crystal, space group, system, theory, remark, result
Cu2HgSnSeS3, Cm, H interstitial, r2SCAN with HSE06 band edges, -, charge-state transition level (1+/0) referenced to the VBM 0.61 eV; charge-state transition level (1+/0) under the CBM 0.01 eV
a-O0.6667Hf0.1667Si0.1667, -, "substitutional Ca impurity at the Hf site, ⟨…⟩ over sites", HSE06 hybrid DFT, this method failed its lab check; a learned potential made the glass, charge-state transition level (0/1−) referenced to the VBM 2.02 eV; charge-state transition level (0/1−) under the CBM 3.92 eV; charge-state transition level (1−/2−) referenced to the VBM 1.75 eV; charge-state transition level (1−/2−) under the CBM 4.19 eV; charge-state transition level (0/2−) referenced to the VBM 1.89 eV; charge-state transition level (0/2−) under the CBM 4.05 eV